DFT results

According to r²SCAN+rVV10, monoclinic lithium tetraiodogallate (P2_1/c, monoclinic) has a volume of 35.9 Å³ per atom. According to HISS, orthorhombic V3Ni5 (Pbam, orthorhombic) has a D(E) averaged from about 0.4 eV below to about 0.4 eV above EF of 0.607 states/eV per atom. According to DFT (r2SCAN), orthorhombic V3Ru4Ge (Pmmm, orthorhombic) has an orbital-resolved DOS at EF for V 3d (eV⁻¹ per V atom) of 1.46, an orbital-resolved DOS at EF for Ru 4d (eV⁻¹ per Ru atom) of 0.56, an orbital-resolved DOS at EF for Ge 4s (eV⁻¹ per Ge atom) of 0.031 and an orbital-resolved DOS at EF for Ge 4p (eV⁻¹ per Ge atom) of 0.029. At the DFT (r2SCAN) level, orthorhombic ZrTi3 (Cmcm, orthorhombic) shows an optical dielectric constant (real part, 633 nm) of 0.08 and an ε2 at 633 nm of 31. At the r²SCAN+U level, monoclinic CaMoF5 (C2/c, monoclinic) shows a hole effective mass along the c axis of 1.7 m_0, an effective mass of holes normal to the (100) plane of 27 m_0 and an effective hole mass parallel to b of 38 m_0. At the DFT (r2SCAN) level, orthorhombic LaY3In2 (Pmc2_1, orthorhombic) shows a volume of 29.5 Å³ per atom. According to DFT (PBEsol), monoclinic CdHg2C3N6 (C2/m, monoclinic) has an ω_max(Γ) of the simulation cell of 1990 cm⁻¹. At the r²SCAN+U+rVV10 level, tetragonal Cs2CuNiCl6 (I4/mmm, tetragonal) shows an E_above_hull of 48 meV/atom and a theoretical density of 4.04 g/cc. According to r²SCAN+U, Fe(SeO4)F (C2/c) has an AFM ordering temperature (TN) of 86 K, a mean-field critical temperature of 215 K and a θCW of -259 K. At the DFT (r2SCAN) level, Ba2CuF7 (C2/c) shows an E_above_hull of 121 meV/atom, an atomization energy per atom of 4.54 eV/atom and a theoretical density of 4.96 g/cc. At the DFT (r2SCAN) level, SrCaAgBi (F-43m) shows an E_f of -0.69 eV/atom. At the DFT (r2SCAN) level, titanium dioxide-II (at 600 K) shows a cutoff frequency for 50% of the phonon heat transport in 100 nm grains of 127 cm⁻¹ and a cutoff frequency for 90% of the phonon heat transport in 100 nm grains of 380 cm⁻¹.